Simulation summary

SCAN+rVV10 predicts that hexagonal close-packed Ru has a unit cell volume (2 atoms) of 26.61 Å³.
r2SCAN+rVV10 gives Ag1 O6 V2 (space group P-1) a unit cell volume (9 atoms) of 102.6 Å³ and a volume per atom of 11.40 Å³.
DFT-PBEsol predicts that Br5 Cl1 Rb2 Ti1 (space group I4mm) has a cell volume V (18 atoms) of 551.2 Å³ and a volume per atom of 30.62 Å³.
DFT-HSE06 predicts that Cu1 Ru2 Ti6 Zn3 (space group Cmmm) has a unit-cell volume (Z = 2) of 356.1 Å³.
PET-OMAD-S (machine-learned potential) predicts that Hf1 Si1 (space group Cmmm) has a cell volume of 68.81 Å³ and a number of atoms in the cell of 4.
DFT-HSE06 predicts that C6 N6 Na2 Pt1 (space group P-31m) has a cell volume V (Z = 1) of 260.9 Å³ and a volume per atom of 17.39 Å³.
DFT-r2SCAN predicts that Al3 Cu1 O6 (space group P-1) has a cell volume (20 atoms) of 175.0 Å³.
DFT-r2SCAN predicts that Au1 Li2 P1 S4 (space group I-4) has a unit-cell volume (Z = 2) of 320.8 Å³.
PET-OMAD-S (machine-learned potential) gives Al7 Cu1 (space group P-1) a unit cell volume of 123.4 Å³ and a number of atoms in the cell of 8.
r2SCANh gives Na3 S2 Sb1 Se2 (space group Fmm2) a conventional cell volume (32 atoms) of 796.8 Å³.
MACE-MPA-0 (machine-learned potential) predicts that Ag1 Al1 Te2 (space group Cm) has a unit cell volume (8 atoms) of 255.6 Å³ and a volume per atom of 31.95 Å³.
DFT-PBEsol predicts that As1 Ba1 Fe2 P1 (space group I4mm) has a volume of the conventional unit cell (Z = 2) of 180.8 Å³.
rVV10 predicts that C3H3IN2O3 (space group P21/m) has a unit cell volume (Z = 2) of 305.6 Å³.
DFT-PBEsol predicts that HfZrO4 (space group I41/a) has a volume of the conventional unit cell (24 atoms) of 262.7 Å³.
DFT-PBE predicts that Li2AgPb (space group Fm-3m) has a cell volume V of 296.6 Å³ and a number of atoms in the cell of 16.
DFT-r2SCAN gives MgBe5P4 (space group P-4m2) a unit cell volume (40 atoms) of 582.8 Å³.
DFT-r2SCAN predicts that Nb4Co4Ga2SbAs (space group I-4) has a unit-cell volume of 378.3 Å³ and a number of atoms in the cell of 24.
PET-MAD-S 1.6+D3(BJ) (machine-learned potential) predicts that Cl6 Ge1 Hg1 (space group R-3) has a conventional cell volume (hexagonal axes, 24 atoms) of 550.1 Å³ and a volume per atom of 22.92 Å³.
DFT-r2SCAN predicts that Ge1 La1 Ni2 (space group R-3m) has a unit cell volume (hexagonal axes, Z = 3) of 216.0 Å³.
DFT-PBEsol gives Ru3 Ti4 W1 (space group P4/mmm) a unit cell volume (8 atoms) of 115.9 Å³ and a volume per atom of 14.49 Å³.
DFT-r2SCAN predicts that Ag1 Fe3 Ti8 (space group P4/mmm) has a cell volume V (12 atoms) of 177.9 Å³ and a volume per atom of 14.82 Å³.
DFT-PBEsol predicts that Al3 As2 Ga3 Sb4 (space group Pmm2) has a cell volume V of 321.1 Å³, a number of atoms in the cell of 12 and a volume per atom of 26.76 Å³.
DFT-r2SCAN gives Ga1 Zn3 Zr2 (space group Fmmm) a volume of the conventional unit cell (Z = 8) of 819.5 Å³.
DFT-r2SCAN gives YBO2Se (space group Cmc21) a unit-cell volume (Z = 4) of 388.4 Å³.
DFT-PBEsol gives Ca1 O6 Sn1 Ti2 (space group P4mm) a volume of the unit cell (Z = 1) of 124.1 Å³.
DFT-PBEsol gives C1 Cd1 N2 (space group C2/m) a unit cell volume of 104.9 Å³, a number of atoms in the cell of 8 and a volume per atom of 13.11 Å³.
DFT-r2SCAN predicts that Cd1 Ti4 Zn1 (space group Pmmn) has a unit cell volume (12 atoms) of 205.2 Å³.
PBE0 predicts that HF (space group Cmc21) has a volume of the conventional unit cell of 89.84 Å³ and a number of formula units Z of 4.
r2SCAN+rVV10 gives Ag1 Sc1 Se5 Zn3 (space group P3m1) a unit cell volume (10 atoms) of 221.4 Å³.
DFT (LDA) gives Bi1 Ge1 Sb1 Te4 (space group R3m) a cell volume V (hexagonal axes) of 637.1 Å³ and a number of formula units Z of 3.
DFT-PBEsol predicts that Cs1 Li1 Mg1 O2 (space group C2/m) has a unit-cell volume (20 atoms) of 299.8 Å³ and a volume per atom of 14.99 Å³.
DFT-r2SCAN gives S1 Te3 Zr4 (space group Pm) a unit cell volume (8 atoms) of 186.3 Å³.